r2SCAN+D3(BJ)-ATM predicts that YGe2TaO8 [I-4] has a hole eff. mass (directional harmonic avg.) of 1.574 m_e. PBEsol predicts that InLaTe3Zn [P21/m] has a hole eff. mass (directional harmonic avg.) of 0.499 m_e, a VRH shear modulus G of 15.06 GPa, an isotropic Young's modulus in the Voigt–Reuss–Hill (VRH) scheme of 37.25 GPa, a Poisson's ratio νH in the Hill approximation of 0.236, a polycrystalline longitudinal elastic wave velocity vl of 2.739 km/s and a polycrystalline shear wave velocity of 1.609 km/s. PBEsol predicts that BeCdSnO4 [I-4] has a hole eff. mass (directional harmonic avg.) of 2.103 m_e, a VRH shear modulus G of 33.82 GPa, an isotropic Young's modulus in the Voigt–Reuss–Hill (VRH) scheme of 89.96 GPa, a c11 of 163.8 GPa and a c12 of 88.61 GPa. r²SCAN gives MgPb3S2SeTe [P1] (at 0.5 GPa) a hole eff. mass (directional harmonic avg.) of 0.284 m_e. PBEsol gives AsRuTa [F-43m] a hole eff. mass (directional harmonic avg.) of 0.624 m_e, a VRH shear modulus G of 71.17 GPa, an isotropic Young's modulus in the Voigt–Reuss–Hill (VRH) scheme of 191.7 GPa, a c11 of 282.4 GPa and a c12 of 171.0 GPa. optB86b-vdW gives ordered Bi2Te1.5S1.5 [Pmn21] (remark: doubtful) a hole eff. mass (directional harmonic avg.) of 0.603 m_e. r²SCAN gives SnHgZn2S4 [I-42m] (-2% biaxial strain in the (001) plane) a hole eff. mass (directional harmonic avg.) of 1.646 m_e, a strain energy Es of 3.023 meV per atom and an average of the two in-plane principal stresses (tension taken as positive) of -1.047 GPa. r²SCAN predicts that Al4N3P [Cm] has a hole eff. mass (directional harmonic avg.) of 0.401 m_e, a VRH shear modulus G of 89.64 GPa, an isotropic Young's modulus in the Voigt–Reuss–Hill (VRH) scheme of 226.3 GPa, a Poisson's ratio νH in the Hill approximation of 0.262 and an estimated Vickers hardness (empirical correlation) of 13.54 GPa. EV93 gives ordered Cs0.5Na0.5InBr2 [P2/m] a hole eff. mass (directional harmonic avg.) of 1.167 m_e. WC predicts that CaSe2Sn [R-3m] has a hole eff. mass (directional harmonic avg.) of 0.243 m_e. MN15-L predicts that K3S2SbSe2 [Fmm2] has a hole eff. mass (directional harmonic avg.) of 1.336 m_e. PBEsol gives rhombohedral LaAlO3 [R-3c] (remark: doubtful) a hole eff. mass (directional harmonic avg.) of 1.604 m_e. r²SCAN gives ordered CsPbAs0.5P0.5 [R3m] (1 + 1 superlattice) a hole eff. mass (directional harmonic avg.) of 0.483 m_e. rVV10 gives C7H10O5 [P21] (at 6 GPa) (remark: doubtful) a hole eff. mass (directional harmonic avg.) of 5.978 m_e. HSE06+D3 predicts that C20H16 [P-1] (remark: doubtful) has a hole eff. mass (directional harmonic avg.) of 3.261 m_e. mBEEF gives Ag3S2TaTe2 [C2] a hole eff. mass (directional harmonic avg.) of 0.778 m_e. r²SCAN gives MgCd2Zn3Te6 [Cm] (-1.5% biaxial strain in the (010) plane) a hole eff. mass (directional harmonic avg.) of 0.281 m_e, a strain energy Es of 3.790 meV per atom and an average of the two in-plane principal stresses (tension taken as positive) of -1.197 GPa. BLYP gives cubic perovskite silver tantalate a hole eff. mass (directional harmonic avg.) of 1.666 m_e, a VRH shear modulus G of 89.97 GPa, an isotropic Young's modulus in the Voigt–Reuss–Hill (VRH) scheme of 234.1 GPa, a c11 of 389.4 GPa and a c12 of 99.46 GPa. r²SCAN gives CdMgSe6Zn4 [P3m1] a hole eff. mass (directional harmonic avg.) of 0.443 m_e. PBEsol predicts that Mg2CdZn2S5 [I-4m2] has a hole eff. mass (directional harmonic avg.) of 0.498 m_e, a VRH shear modulus G of 22.57 GPa, an isotropic Young's modulus in the Voigt–Reuss–Hill (VRH) scheme of 60.77 GPa, a c11 of 105.0 GPa and a c12 of 35.12 GPa. r²SCAN predicts that Pb3S3Se2Sn2 [R-3m] (remark: doubtful: the gap is so narrow that the bands may be inverted) has a hole eff. mass (directional harmonic avg.) of 0.084 m_e. GLLB-SC gives ordered Hg0.25Zn0.75Se0.5Te0.5 [Cm] a hole eff. mass (directional harmonic avg.) of 0.171 m_e. r²SCAN predicts that Al2GeIn2MgO8 [Cm] has a hole eff. mass (directional harmonic avg.) of 1.688 m_e. HLE17 predicts that Sb3GaSe4Te2 [Cm] has a hole eff. mass (directional harmonic avg.) of 0.410 m_e. MS-PBEl gives ZnSnSSe [P63mc] (-1% biaxial strain in the (0001) plane) a hole eff. mass (directional harmonic avg.) of 0.659 m_e. LDA gives ordered Cd0.25Hg0.75HBr [P1] (remark: doubtful) a hole eff. mass (directional harmonic avg.) of 4.415 m_e. r²SCAN predicts that SnSr4Te5 [R-3m] has a hole eff. mass (directional harmonic avg.) of 1.472 m_e. r²SCAN gives Mg3Se4Te2Zn3 [P3m1] a hole eff. mass (directional harmonic avg.) of 0.340 m_e. PBEsol gives Ag3Na2P2Rb [R-3m] a hole eff. mass (directional harmonic avg.) of 0.220 m_e, a VRH shear modulus G of 16.95 GPa, an isotropic Young's modulus in the Voigt–Reuss–Hill (VRH) scheme of 43.74 GPa, a c11 of 55.18 GPa and a c12 of 25.82 GPa. LDA gives AlAs2B5N4 [R3] a hole eff. mass (directional harmonic avg.) of 0.446 m_e. SCAN gives SnPbSi2O8 [Cmmm] a hole eff. mass (directional harmonic avg.) of 1.469 m_e. PBEsol predicts that ordered Ba0.5Sr0.5GeSe2 [P2/m] (on the lattice of BaSrSn2Se4) (remark: doubtful) has a hole eff. mass (directional harmonic avg.) of 0.645 m_e.